According to r2SCAN with HSE06 band edges, the La vacancy in orthorhombic lanthanum scandate (in the growth that favours it most) has a defect formation energy at the valence band maximum (q = -3) of 8.67 eV.
According to r2SCAN+U, Br$_{6}$CeMgTl in P$\bar{3}$1c has an energy above the convex hull of 41 meV/atom and a density ρ of 4.30 g/cm3.
At the r2SCAN meta-GGA level, In$_{5}$PtY in P4/mmm shows a shear modulus of 29.2 GPa, a modulus of elasticity of 77.6 GPa, a Poisson's ratio ν of 0.33, a density ρ of 8.72 g/cm3, a bulk modulus under hydrostatic loading of 76.3 GPa and a universal anisotropy index A^U of 0.42.
At the r2SCAN meta-GGA level, SrCo5As3 in Cmcm shows a Co 3d PDOS per atom integrated over occupied states of 7.9, a Co 3d-band center vs. E$_{F}$ (occupied states) of -2.31 eV, an As 4s PDOS per atom integrated over occupied states of 1.6, an As 4s-band center vs. E$_{F}$ (occupied states) of -12.36 eV, an As 4p PDOS per atom integrated over occupied states of 4.0 and an As 4p-band center vs. E$_{F}$ (occupied states) of -4.66 eV.
At the r2SCAN+rVV10 level, AgGeTe$_{4}$ in P2$_{1}$/m shows an unscreened plasma frequency of 2.11 eV, an rms band velocity at the Fermi level of 3.32 ×10⁵ m/s, a product of resistivity and mean free path of 40.4 ×10⁻¹⁶ Ω m², a ħω_p,min of 1.48 eV, a ħω_p (max) of 2.39 eV and a figure of merit ρλ along the optimal transport axis of 31.8 ×10⁻¹⁶ Ω m².
According to r2SCAN meta-GGA, Ba$_{3}$Er$_{4}$O$_{9}$ in R32 has an isochoric specific heat capacity (298 K) of 0.279 kJ/(kg K).
According to r2SCAN meta-GGA, AgCrTiS4 in I212121 has an average on-site force constant of Ag of 78 N/m, an average on-site force constant of Cr of 162 N/m, an average on-site force constant of Ti of 115 N/m and an average on-site force constant of S of 139 N/m.
According to r2SCAN meta-GGA, Sc5Al2Bi in I4/mcm has a reflectivity (450 nm) of 42 %, a reflectivity (550 nm) of 45 %, a reflectivity (633 nm) of 52 % and a reflectivity (650 nm) of 52 %.